{"compound": "SrMgS2O8", "space_group": "P-3m1", "method": "DFT (r2SCAN)", "unit-cell volume [Å³]": 157.7, "number of formula units Z": 1}
{"compound": "RuIr", "space_group": "P-6m2", "method": "optB88-vdW", "volume of the unit cell [Å³]": 28.50, "number of formula units Z": 1}
{"compound": "Sr2MnPdO6", "space_group": "R-3", "method": "r2SCAN+U", "unit cell volume (hexagonal axes, 30 atoms) [Å³]": 351.0, "volume per atom [Å³]": 11.70}
{"compound": "Ti2TaC", "space_group": "P2_1/m", "method": "DFT (r2SCAN)", "volume of the conventional unit cell [Å³]": 116.4, "number of formula units Z": 2}
{"compound": "Pb3CdS3Se", "space_group": "R3m", "method": "DFT (r2SCAN)", "unit cell volume (hexagonal axes, 24 atoms) [Å³]": 614.5, "volume per atom [Å³]": 25.60}
{"compound": "Pt2Ni", "space_group": "I41/amd", "method": "DFT (PBEsol)", "unit cell volume [Å³]": 327.6, "number of atoms in the cell": 24}
{"compound": "Ir2PtNiAl4", "space_group": "Pm", "method": "SevenNet-0 (machine-learned potential)", "cell volume (8 atoms) [Å³]": 110.6}
{"compound": "AgHgPS4", "space_group": "I-4", "method": "DFT (r2SCAN)", "cell volume V [Å³]": 343.0, "number of formula units Z": 2}